DFT results

We ran r²SCAN+U on hexagonal Sc₂MnCuO₅ (#187) and found that its formation enthalpy is -2.8 eV atom⁻¹.
When orthorhombic Au₃Nb₂ (#71) is calculated with HSE06, the formation enthalpy is -0.1 eV atom⁻¹.
When tetragonal In₂Zr₉Mg (#123) is calculated with r2SCAN, the formation enthalpy is -0.2 eV atom⁻¹.
When rhombohedral SnCe₃Cs₃Se₈ (#166) is calculated with r²SCAN+rVV10, the formation enthalpy is -1.7 eV atom⁻¹.
When monoclinic BiRuPb₂O₆ (#14) is calculated with r²SCAN+rVV10 (remark: not the ground state; doubtful: it includes the strain energy of another functional's geometry), the formation enthalpy is -1.2 eV atom⁻¹.
We ran r²SCAN+U on trigonal VPbLiCl₆ (#149) and found that its formation enthalpy is -1.6 eV atom⁻¹.
When hexagonal In₃Au₂Pd₃ (#193) is calculated with r2SCAN, the formation enthalpy is -0.4 eV atom⁻¹.
When tetragonal Al₄InP₄As (#82) is calculated with LDA, the formation enthalpy is -0.5 eV atom⁻¹.
When monoclinic In₂SbSe₅ (#13) is calculated with r²SCAN+rVV10, the formation enthalpy is -0.5 eV atom⁻¹.
When rhombohedral LiK₃Cs₄Br₈ (#166) is calculated with r²SCAN+rVV10, the formation enthalpy is -1.9 eV atom⁻¹.
When monoclinic Al₂GaAsP₂ (#8) is calculated with PBEsol, the formation enthalpy is -0.5 eV atom⁻¹.
When rhombohedral K₃TeO₃F₃ (#146) is calculated with r²SCAN+D4, the formation enthalpy is -2.2 eV atom⁻¹.